{"compound": "Cu2GeS2Te", "space_group": "Imm2, orthorhombic", "system": "-2% [010] uniaxial strain", "method": "DFT-PBEsol", "strain energy [meV atom⁻¹]": 2.532, "uniaxial stress σ (positive in tension) [GPa]": -1.999}
{"compound": "MgCd4O5", "space_group": "I-4", "method": "DFT-r2SCAN", "average electronic permittivity ε_el": 5.23}
{"compound": "CrAu14Sb", "space_group": "Amm2, orthorhombic", "method": "DFT-r2SCAN", "Bader volume averaged over Cr sites [Å³]": 11.8, "Bader volume averaged over Au sites [Å³]": 18.2, "Bader volume averaged over Sb sites [Å³]": 19.1}
{"compound": "Pbcn Mo2C(010) on R-3m Ti8C5(0001)", "method": "r2SCAN+rVV10", "interface separation energy [J m⁻²]": 5.22, "minimum atom–atom distance between film and substrate [Å]": 2.02, "contact potential difference [eV]": -0.71}